First-principles data

| crystal | space group | method | static dielectric constant ε_0 in the Fröhlich polaron model |
|---|---|---|---|
| rhombohedral ordered Mg0.4Zn0.6Se | #160 | r2SCAN | 8.4 |